First-principles data

Calculations on BeCdSi2As4 (I-4, #82) with r2SCAN yield a unit cell volume of 341.9 Å³ and a number of atoms in the cell of 16.
With HSE06, we obtain for NaInZrF6 (P312, #149) a unit cell volume (Z = 1) of 175.0 Å³.
With vdW-DF-C09, we obtain for PtCu3Zn (C2/m, #12) a unit cell volume (Z = 4) of 251.0 Å³.
With r2SCAN, we obtain for BiNb2O6F (Imma, #74) a unit cell volume of 572.8 Å³ and a number of formula units Z of 4.
With PET-OMat-S+D3(BJ) (machine-learned potential), we obtain for LuYO4 (Cm, #8) a unit cell volume (Z = 2) of 148.5 Å³.
Calculations on L12 VCo3 with HSEsol yield a unit cell volume (4 atoms) of 40.27 Å³.
With rSCAN, we obtain for WC-type NbN (P-6m2, #187) a unit cell volume of 22.09 Å³ and a number of atoms in the cell of 2.
With HSE06, we obtain for In4NAs3 (P3m1, #156) a unit cell volume of 199.9 Å³ and a number of formula units Z of 1.
Calculations on Ta2Ni5 (C2/m) with PBE yield a unit cell volume (Z = 2) of 178.5 Å³.
Calculations on LiAuF4 (P2_1/c, #14) with r2SCAN yield a unit cell volume of 165.2 Å³, a number of formula units Z of 2 and a volume per atom of 13.77 Å³.
Calculations on AgPd2AuGe2 (P3m1, #156) with MACE-MPA-0 (machine-learned potential) yield a unit cell volume (Z = 1) of 102.0 Å³ and a volume per atom of 17.00 Å³.
With r2SCAN, we obtain for Na3Li4SrAg2Mg2Te8 (C2/m, #12) a unit cell volume (40 atoms) of 1124 Å³.
Calculations on ScTiCu4 (P4/mmm, #123) with r2SCAN yield a unit cell volume of 83.76 Å³ and a number of atoms in the cell of 6.
With vdW-DF-cx, we obtain for gamma-TiAl (P4/mmm) a unit cell volume of 31.81 Å³ and a number of formula units Z of 1.
Calculations on BiScO3 (R-3, #148) with r²SCAN+D4 yield a unit cell volume (hexagonal axes, Z = 6) of 463.5 Å³ and a volume per atom of 15.45 Å³.
Calculations on Lu6Ni2Ga (Immm, #71) with r2SCAN yield a unit cell volume of 805.3 Å³, a number of atoms in the cell of 36 and a volume per atom of 22.37 Å³.
With PBE, we obtain for Mn5B2As (I4/mcm) a unit cell volume (Z = 4) of 332.2 Å³.
Calculations on YScCu4 (C2/m, #12) with PET-OMat-S (machine-learned potential) yield a unit cell volume (Z = 2) of 197.6 Å³.
With HSE06, we obtain for Ca3N2 (R-3c, #167) a unit cell volume (hexagonal axes) of 542.7 Å³ and a number of formula units Z of 6.
Calculations on (H3O)V4O10 (Pc, #7) with r²SCAN+U yield a unit cell volume (Z = 2) of 456.5 Å³ and a volume per atom of 12.68 Å³.
With HSE06+D3, we obtain for PbCu2O2 (C2/c, #15) a unit cell volume of 288.0 Å³ and a number of atoms in the cell of 20.
With EAM (force field), we obtain for TiAl7 (P2/m) a unit cell volume of 134.8 Å³, a number of formula units Z of 1 and a volume per atom of 16.86 Å³.
Calculations on ZnSnO2 (P4mm, #99) with rev-vdW-DF2 yield a unit cell volume of 68.98 Å³ and a number of formula units Z of 1.
Calculations on HfTiO4 (P-4m2, #115) with r2SCAN yield a unit cell volume of 62.80 Å³ and a number of atoms in the cell of 6.
With PBEsol, we obtain for YZrRh (Pnma, #62) a unit cell volume (Z = 4) of 259.4 Å³.
Calculations on chalcopyrite AgInSe2 with r2SCAN yield a unit cell volume (Z = 4) of 449.3 Å³.
With r2SCAN, we obtain for SrTl (Pm-3m) a unit cell volume (2 atoms) of 67.16 Å³.
Calculations on BaMnOsO6 (P-31c) with PBEsol yield a unit cell volume (18 atoms) of 254.4 Å³ and a volume per atom of 14.13 Å³.
Calculations on InWO (P-3, #147) with r2SCAN yield a unit cell volume (72 atoms) of 1232 Å³.
Calculations on KCd2InSe4 (I-42m, #121) with MS1 (remark: doubtful: it relaxed to a cell whose proportions differ from the given one's by over 8%) yield a unit cell volume (16 atoms) of 512.6 Å³ and a volume per atom of 32.04 Å³.
Calculations on RuNi (R-3m) with optB88-vdW yield a unit cell volume (hexagonal axes, Z = 3) of 75.27 Å³.
With MACE-MPA-0 (machine-learned potential), we obtain for AlTaO4 (C2/m) a unit cell volume (24 atoms) of 292.6 Å³.